Zr3SnO4F6 (space group Fm-3m); r²SCAN (remark: has imaginary modes; without LO-TO splitting); maximum zone-center phonon frequency (no LO-TO splitting): 660 cm^-1
Ba3CrN3 (space group P63/m); r²SCAN; enthalpy of formation: -0.94 eV/atom
NaAl(CN2)2 (space group Pbcn); B3LYP; static dielectric constant: 8.7
Mg3Y3Pt2Al (space group P-62m), (10-10)-oriented surface, 12.9 Å film; mBEEF; calculated VBM–CBM gap: 0.00 eV
alpha-copper(II) orthovanadate, Nb_V center, 1 in 4; PBEsol+DMFT; largest local d moment surviving at long times in the paramagnet: 0.870 μ_B; max. d-shell μ_inst: 0.957 μ_B
Ba4Zn (space group Pm-3m); r²SCAN; Ba–Zn nearest-neighbor distance: 3.34 angstrom; closest Ba–Ba contact distance: 4.72 angstrom
C7H4BClF3KO (space group P21/c); r²SCAN+rVV10; B NQCC (absolute value): 1.66 MHz; highest nuclear quadrupole resonance frequency of boron: 0.829 MHz; O-site V_zz: -18.7 ×10²¹ V/m²; asymmetry parameter of the electric field gradient at O: 0.31; O NQCC (absolute value): 11.6 MHz; highest nuclear quadrupole resonance frequency of oxygen: 3.41 MHz
SrPdAl3 (space group I4mm); r²SCAN; ρλ product along the least favorable axis: 14.9 ×10⁻¹⁶ Ω m²